{"formula": "Nb2PtS4Se2", "sg": "C2/m", "xc": "r2SCAN+rVV10", "zz component of the Nb electric-field-gradient tensor in its principal axis system [×10²¹ V/m²]": 4.75, "asymmetry parameter of the electric field gradient at Nb": 0.79, "magnitude of e²qQ/h at the Nb site [MHz]": 36.8, "highest pure quadrupole resonance frequency of niobium [MHz]": 5.80, "zz component of the Se electric-field-gradient tensor in its principal axis system [×10²¹ V/m²]": -3.68, "asymmetry parameter of the electric field gradient at Se": 0.56}
{"formula": "AgCuO4Rh", "sg": "Imma", "xc": "r2SCAN+U", "DOS(EF) [per eV per atom]": 0.45}
{"formula": "normal spinel Mg2O4Ti", "case": "O_i defect, at the chemical potential limit most favorable to the defect", "xc": "r2SCAN with HSE06 band edges", "formation energy at the VBM for charge state +4 [eV]": 1.84, "formation energy at the VBM for charge state +1 [eV]": 1.73, "formation energy at the VBM for charge state 0 [eV]": 3.12, "formation energy at the VBM for charge state -1 [eV]": 6.70, "formation energy at the VBM for charge state -2 [eV]": 10.57}
{"formula": "FeO4SnZn", "sg": "P4122", "xc": "r2SCAN+U", "magnetization M [μB/atom]": 0.0}
{"formula": "cubic YMg(100)/cubic TaN(100) junction", "xc": "r2SCAN+rVV10", "W_sep [J/m^2]": 2.39, "shortest film–substrate distance [Å]": 2.23, "ΔΦ (YMg relative to TaN) [eV]": -0.0703}
{"formula": "Cl9GeMn2Rb3", "sg": "P-3m1", "xc": "r2SCAN + spin-orbit coupling", "magnetic anisotropy constant K [MJ/m³]": -0.0079, "MCA energy [meV per magnetic atom]": -0.0097}
{"formula": "Al3Ge2La", "sg": "P63/mmc", "xc": "r²SCAN", "partial DOS of La 5d states at EF per eV and La atom": 0.40, "partial DOS of La 4f states at EF per eV and La atom": 0.18, "partial DOS of Al 3p states at EF per eV and Al atom": 0.28, "partial DOS of Ge 4s states at EF per eV and Ge atom": 0.087, "partial DOS of Ge 4p states at EF per eV and Ge atom": 0.17}
{"formula": "SSb4Se", "sg": "P-3m1", "xc": "rVV10", "DOS within ~0.4 eV of EF [states/eV per atom]": 0.543}
{"formula": "Fe2O3", "sg": "Pna21", "case": "at 300 K", "xc": "r2SCAN+U", "lattice component of thermal conductivity (κl) [W m-1 K-1]": 3.9, "κ_lat without phonon-isotope scattering [W m-1 K-1]": 3.9, "lattice thermal conductivity at a grain size of 100 nm [W m-1 K-1]": 3.0, "lattice thermal diffusivity [mm²/s]": 1.3, "CV [MJ/(m³ K)]": 2.97, "mode-heat-capacity-weighted average anharmonic linewidth as a percentage of frequency": 2.3, "experiment": "Fe2O3 (hematite, R-3c): thermal conductivity = 11.23 W/(m K) (295 K)"}
{"formula": "HfInH", "sg": "P-6m2", "xc": "r²SCAN", "worst-axis resistivity scaling figure of merit ρ0 × λ [×10⁻¹⁶ Ω m²]": 17.5}
{"formula": "K2SbB3O8", "sg": "P21/c", "xc": "r²SCAN", "K RMS displacement per axis at 298 K [Å]": 0.122, "Sb RMS displacement per axis at 298 K [Å]": 0.066, "B RMS displacement per axis at 298 K [Å]": 0.081, "O RMS displacement per axis at 298 K [Å]": 0.100}
{"formula": "BeZnSe2", "sg": "I-42d", "xc": "PBEsol", "remark": "doubtful: two programs disagree under PBEsol", "c-axis component of the lattice thermal conductivity tensor at 300 K [W m-1 K-1]": 17.31}
{"formula": "AsBa2MgP", "sg": "Cmc21", "case": "p-type conduction", "xc": "HSE06 + spin-orbit coupling", "maximum power factor divided by relaxation time at 300 K with a Seebeck coefficient magnitude of at least 100 μV/K [×10¹⁰ W/(m K² s)]": 6.9}
{"formula": "Ce3PbSe8Tl3", "sg": "R-3m", "xc": "r2SCAN+rVV10", "magnetization M [μB/atom]": 0.0}
{"formula": "CCuNb2S2", "sg": "P3m1", "case": "at a pressure of 10 GPa", "xc": "HSE06", "remark": "without LO-TO splitting", "ω_max(Γ) [cm^-1]": 691}
{"formula": "Ca2GaGe3Pd4", "sg": "P-4m2", "xc": "r²SCAN", "ε2^inter(0.5 eV)": 82, "ε2^inter(0.75 eV)": 54, "ε2^inter(1 eV)": 30, "ε2^inter(1.25 eV)": 24, "ε2^inter(1.5 eV)": 18, "ε2^inter(2 eV)": 11}
{"formula": "chalcopyrite AgInSe2", "sg": "I-42d", "case": "V_Ag defect, at the chemical potential limit most favorable to the defect", "xc": "r2SCAN+rVV10 with HSE06 band edges", "formation energy at the VBM for charge state 0 [eV]": 0.72, "formation energy at the VBM for charge state -1 [eV]": 0.77}
{"formula": "Mg6NSi2 (111)", "sg": "Fm-3m", "case": "thickness t = 9.8 Å", "xc": "HSE06", "remark": "doubtful: it includes the strain energy of another functional's geometry", "E_surf [J/m^2]": 0.8}
{"formula": "Ga2S4Te", "sg": "I4/m", "case": "evaluated at temperature T = 600 K", "xc": "r2SCAN+rVV10", "frequency ω at which the normalized cumulative κL reaches 50% [cm^-1]": 48, "frequency ω at which the normalized cumulative κL reaches 90% [cm^-1]": 121}
{"formula": "K2GdF6", "sg": "P-62m", "case": "155Gd Mössbauer spectrum", "xc": "r²SCAN", "Gd Mössbauer isomer shift with respect to a source in SmPd3 [mm/s]": 0.58, "Mössbauer quadrupole coupling of gadolinium [mm/s]": -1.95, "zz component of the Gd electric-field-gradient tensor in its principal axis system [×10²¹ V/m²]": -4.44}
{"formula": "Al2CO", "sg": "P-4m2", "xc": "r2SCAN shifted to the HSE06 gap", "calculated absorption onset energy minus bandgap [eV]": 0.96, "direct absorption edge (α = 10 μm⁻¹) [eV]": 4.84, "α_dir(589 nm) [per μm]": 0.00, "ideal solar cell efficiency for a 0.5 μm thick absorber with direct absorption only [%]": 3.9}
{"formula": "Ba2CuSi3", "sg": "Fmmm", "xc": "r²SCAN", "remark": "metallic, and in good metals electrons carry most of the heat", "B/G": 1.34, "compressional wave velocity [km s⁻¹]": 5.03, "transverse sound velocity [km s⁻¹]": 3.07, "average sound speed v_avg [km s⁻¹]": 3.39, "Debye temperature TD [K]": 344, "κph,min [W m-1 K-1]": 0.72}
{"formula": "Cd3(AsO4)2", "sg": "P21/c", "xc": "HSE06", "calculated band-gap energy [eV]": 3.5}
{"formula": "As3GaLa2Pd4", "sg": "P-4m2", "xc": "r²SCAN", "ε2^inter(3 eV)": 9.8, "ε2^inter(5 eV)": 7.5}
{"formula": "CuNiScSi2 (103)", "sg": "I-4m2", "case": "outermost layer Ni, subsurface Si and, on the other side, outermost layer Cu, subsurface Si", "xc": "r²SCAN", "average surface energy of the two slab faces [J/m^2]": 1.58, "mean surface stress (fxx + fyy)/2 (tension positive) [N/m]": 0.7}
{"formula": "Cr2CuNiO8", "sg": "C2/m", "xc": "r2SCAN+U", "magnetization M [μB/atom]": 0.0}
{"formula": "B3Ca5FO9", "sg": "Cm", "xc": "r²SCAN", "remark": "doubtful", "mh* (harmonic average over directions) [m₀]": 3.078}
{"formula": "GeLaRh6Si3", "sg": "P-6m2", "xc": "r²SCAN", "worst-axis resistivity scaling figure of merit ρ0 × λ [×10⁻¹⁶ Ω m²]": 24.9}
{"formula": "La2ZrO5", "sg": "Pnma", "case": "holes", "xc": "r2SCAN + spin-orbit coupling", "peak thermoelectric power factor per relaxation time at 300 K [×10¹⁰ W/(m K² s)]": 9.5}
{"formula": "BiF3", "sg": "Imm2", "xc": "r2SCAN shifted to the HSE06 gap + spin-orbit coupling", "index of refraction along a at a wavelength of 589 nm": 1.91, "refractive index for 589 nm light polarised parallel to the b-axis": 1.88, "index of refraction along c at a wavelength of 589 nm": 1.82, "experiment": "BiF3 (cubic, Fm-3m): refractive index = 1.74 (at 589 nm); BiF3 (phase not stated): refractive index = 1.74 (at 589 nm)"}
{"formula": "HgLi2SnTe4", "sg": "I-42m", "xc": "r2SCAN+rVV10, averaged at 300 K", "mean hole effective mass mh* [m₀]": 0.60}
{"formula": "BaC4Ca3O12", "sg": "R32", "xc": "r²SCAN", "remark": "elastically unstable", "C11 [GPa]": 118, "C12 [GPa]": 87.1, "C13 [GPa]": 55.4, "C33 [GPa]": 76.1, "C44 [GPa]": 17.3, "C14 [GPa]": 29.6}